- Ca2Ge(PO4)2·2H2O (space group P-1): r2SCAN shifted to the HSE06 gap energy at which direct absorption first reaches 1 per micrometre 5.46 eV, calculated absorption onset relative to the band gap 0.28 eV, energy at which direct absorption first reaches 10 per micrometre 5.64 eV, direct contribution to the absorption coefficient at 589 nm 0.00 per μm, photovoltaic efficiency limit of a 0.5 μm film from direct optical transitions 0.0 %
- Sr2SeH2 (space group I4/mmm): LDA ε_s 12.0
- Ga(NO2)(NO3)4 (space group No. 5): r2SCAN+rVV10 energy above the ground-state hull 0.0 meV/atom, cohesive energy of the solid 3.81 eV/atom, D_calc 2.49 g cm⁻³
- Ca2AgAu3Zn4 (space group No. 115): r2SCAN L* value 89, color coordinate a* 1, color parameter b* 2, C* value in CIELAB color space 2
- Cr (space group Im-3m): AM05 compressional wave velocity v_p 7.74 km s⁻¹, transverse sound velocity 4.20 km s⁻¹, T_Debye 620 K; vs observed: longitudinal speed of sound = 6850 m/s, or 6.85 km/s (A2 (bcc), 323 K), transverse speed of sound = 3980 m/s (A2 (bcc), 323 K), Debye temperature = 610 K
- AlSb (space group F-43m), carriers: electrons: HSE06 smallest principal electron effective mass (HSE06) 0.35 mₑ, effective mass m* of electrons along the axis of largest mass from the HSE06 hybrid functional 0.35 mₑ, assured electron density-of-states effective mass (HSE06) 1.36 mₑ, electron Fermi-surface complexity factor calculated with the HSE06 hybrid functional 7.7, assured n-type complexity factor calculated with the HSE06 hybrid functional 7.7, min[E_CB2(k) − E_CB1(k)] for k near the CBM (HSE06) 0.22 eV
- ZrPdCuZn (space group No. 216): r2SCAN number of 4d electrons per zirconium atom in filled states 3.3, mean energy of the filled zirconium 4d states measured from the Fermi level -2.44 eV, number of 4d electrons per palladium atom in filled states 9.3, mean energy of the filled palladium 4d states measured from the Fermi level -3.65 eV, number of 3d electrons per copper atom in filled states 9.7, mean energy of the filled copper 3d states measured from the Fermi level -3.27 eV
- CuPN2 (space group No. 122), Ru on the Cu site (Ru_Cu), 25% Ru substitution: HSE06 calculated maximum bandgap in the neighbourhood of the Fermi energy 1.035 eV, calculated HOMO-LUMO energy gap ΔE_HL 1.035 eV, net spin magnetic moment per cell 1 μ_B, largest local magnetic moment (spin contribution) 0.794 μ_B
- Zr5Sn3B (space group No. 193): r2SCAN real relative permittivity (n² − k²) at 633 nm 11, imaginary dielectric function ε_2(633 nm) 20
- Sn4Pb2SiC (space group No. 82): LDA density of states N(E) averaged over approximately E_F ± 0.4 eV 0.218 states/eV per atom, shear modulus (VRH average) 33.78 GPa, VRH-averaged elastic modulus E 85.18 GPa, Γ-point frequency of the computational cell's topmost phonon branch 522.8 cm^-1, ΔE_mix vs. I-42d Sn2PbSi and I-42d Sn2PbC 1.474 meV/atom, Poisson's ratio from the Hill-averaged bulk and shear moduli 0.261
- Rb3CuSe2 (space group No. 167): r2SCAN+rVV10 hole effective mass m_h* in the (001) plane 19 mₑ, hole effective mass along [001] 14 mₑ
- Pr3WO6(BO3) (space group No. 173): r2SCAN (remark: signs depend on the cell's orientation) linear electro-optic coefficient r33 2.35 pm/V, linear electro-optic coefficient r13 -0.17 pm/V, linear electro-optic coefficient r41 -0.13 pm/V, linear electro-optic coefficient r51 -0.02 pm/V
- amorphous B70P30 oxide: r2SCAN+rVV10 (remark: a learned potential made the glass) material density 2.24 g cm⁻³
- Pt7Ag5 (space group No. 25): r2SCAN reflectance at 450 nm 60 %, reflectance at 550 nm 67 %, reflectance at 633 nm 70 %, reflectance at 650 nm 71 %
- Pt3Pd6Tl2Cd (space group No. 12): PBEsol bulk modulus B 182 GPa
- Sc2Si2O7 (110)/Ir (001) interface: r2SCAN+rVV10 with HSE06 band edges electron barrier height 2.46 eV
- ZnSiCl6 (space group R-3): evGW0@r2SCAN calculated smallest valence-to-conduction band gap at the same k-point 4.924 eV
- Ba2Cu2CoO2S2 (space group I4/mmm): r2SCAN absolute value of eQV_zz/h at the copper nucleus 4.49 MHz, frequency of the uppermost Cu NQR line 2.25 MHz, principal component of the electric field gradient at the cobalt site -0.75 ×10²¹ V/m², Co quadrupolar asymmetry parameter η_Q 0.30, absolute value of eQV_zz/h at the cobalt nucleus 7.62 MHz, frequency of the uppermost Co NQR line 1.62 MHz
- FeSi-type PdGa: r2SCAN reflectance at 450 nm 51 %, reflectance at 550 nm 62 %, reflectance at 633 nm 56 %, reflectance at 650 nm 54 %
- Y2Co5Ga4 (space group No. 69): r2SCAN number of 4d electrons per yttrium atom in filled states 2.0, mean energy of the filled yttrium 4d states measured from the Fermi level -2.51 eV, number of 3d electrons per cobalt atom in filled states 7.8, mean energy of the filled cobalt 3d states measured from the Fermi level -2.09 eV, number of 4s electrons per gallium atom in filled states 1.2, mean energy of the filled gallium 4s states measured from the Fermi level -7.01 eV
- Sc2Te3 (space group No. 71): r2SCAN D_calc 5.098 g cm⁻³, average nearest-neighbor distance ⟨d_NN⟩ 2.915 Å, lattice parameter along the a axis 4.115 Å, unit-cell parameter b 5.857 Å, unit-cell edge length c 12.78 Å, ⟨d⟩ from the Te site to its 4 NNs 2.923 Å; vs observed: Sc2Te3 (hexagonal): density = 5.29 g/cm³ (298 K)
- RbK2PaS4 (space group P2/m): r2SCAN+rVV10 n-type DOS effective mass 15 mₑ, effective conduction band density of states (300 K) 1.5e+21 per cm³, energy of the next conduction band above the lowest one 0.01 eV, hole mass 1.3 mₑ, m_h* (DOS) 1.3 mₑ, 300 K effective density of valence-band states N_V 3.5e+19 per cm³
- LuV0.875Ni0.125O3 (space group No. 62), statistically disordered mixed crystal: r2SCAN+U ΔH_f -3.18 eV/atom
- Fm-3m NaBr(100) on P-3m1 BaMg2Sb2(0001): r2SCAN+rVV10 separation work 0.426 J/m², shortest interatomic distance across the interface 2.76 Å, interfacial dipole shift -0.901 eV
- Pb3MgTa2O9 (space group No. 164): r2SCAN shifted to the HSE06 gap refractive index at 589 nm (E ⊥ c) 2.50, n_c(589 nm) 2.49; vs observed: Pb3MgTa2O9 (cubic perovskite, Pm-3m): refractive index = 2.475 (single crystal)
- VWSi4 (space group P4/mmm): optB88-vdW density of states N(E) averaged over approximately E_F ± 0.4 eV 0.312 states/eV per atom
- m-ZrO2, Ge on the Zr site adjacent to Ta on the Zr site (Ge_Zr–Ta_Zr): r2SCAN (remark: some electrons of Ge_Zr–Ta_Zr(-2) may be the host's own) binding energy E_b (energy released on pairing) for (Ge_Zr–Ta_Zr)[-2] from Ge_Zr[-2] + Ta_Zr[0] 0.12 eV
- La3Co2Ge7 (space group No. 65): r2SCAN principal component of the electric field gradient at the cobalt site -3.25 ×10²¹ V/m², Co quadrupolar asymmetry parameter η_Q 0.26, absolute value of eQV_zz/h at the cobalt nucleus 33.1 MHz, frequency of the uppermost Co NQR line 7.03 MHz
- LaCu0.75Al0.25O3 (space group No. 167), statistically disordered mixed crystal: r2SCAN mixing enthalpy ΔH_mix 17.5 meV/atom, interaction parameter Ω 0.466 eV per shared site, net spin magnetization 0.00 μB/atom, D_calc 7.05 g cm⁻³, unit-cell volume increase over the Vegard value 0.3 %
- tetragonal BiOF (001)/monoclinic La2Si2O7 (011): r2SCAN+rVV10 separation work 0.630 J/m², shortest interatomic distance across the interface 2.47 Å, interfacial dipole shift 1.16 eV
- rock-salt MgO, O vacancy adjacent to a H interstitial defect (V_O–H_i): HSE06 (remark: the atom fills the vacancy; shallow levels aren't counted) minimum stable charge 1 e
- TaSb2 (space group No. 12): r2SCAN real relative permittivity (n² − k²) at 633 nm 18, imaginary dielectric function ε_2(633 nm) 19